InGaTe₂ (space group I4cm) | rev-vdW-DF2 | unit cell volume 481.5 Å³ | number of atoms in the cell 16
La2Pd2Cu (space group Cmmm) | PET-OMat-S (machine-learned potential) | unit cell volume (Z = 2) 235.4 Å³
Zr4InSn (space group P4/mcc) | r²SCAN | unit cell volume (12 atoms) 275.6 Å³ | volume per atom 22.97 Å³
KBaSb (space group P6₃/mmc) | PET-OMAD-S (machine-learned potential) | unit cell volume (Z = 2) 224.9 Å³ | volume per atom 37.49 Å³
SrMgP2O7 (space group P21) | r2SCAN+rVV10 | unit cell volume 277.2 Å³ | number of formula units Z 2
bcc Sn (space group Im-3m) | MS2 | unit cell volume (2 atoms) 51.40 Å³
Cu2Co2PtAl5 (space group C2/m) | GGA-PBEsol | unit cell volume (20 atoms) 250.5 Å³
MgCN₂ (space group R3̄m) | r²SCAN | unit cell volume (hexagonal axes, Z = 3) 130.3 Å³
PtPdAgIn (space group Pmmm) | r²SCAN | unit cell volume 66.73 Å³ | number of formula units Z 1 | volume per atom 16.68 Å³
Sb2Se2Te (space group R3m) | PBE+D3(BJ) | unit cell volume (hexagonal axes, Z = 3) 418.3 Å³
RuNiSn₄ (space group R3̄m) | PET-OMat-S (machine-learned potential) | unit cell volume (hexagonal axes) 382.7 Å³ | number of atoms in the cell 18
Cu5GaO4 (space group P-3m1) | r²SCAN | unit cell volume (80 atoms) 948.8 Å³ | volume per atom 11.86 Å³
CsKAc2Cl8 (space group Imma) | PET-MAD-S 1.6 (machine-learned potential) | unit cell volume 1572 Å³ | number of atoms in the cell 48
LiMgPt₂ (space group Imm2) | r²SCAN | unit cell volume (8 atoms) 118.0 Å³
Mg₂Co₄AsP₃ (space group Amm2) | MACE-MPA-0 (machine-learned potential) | unit cell volume (20 atoms) 266.7 Å³
Si₃Ge₅ (space group P4̄3m) | GGA-PBEsol | unit cell volume 174.5 Å³ | number of formula units Z 1